Simulation summary

BLYP run on cubic MnV₂O₄ finished: magnetic moment per formula unit = 1.00 μB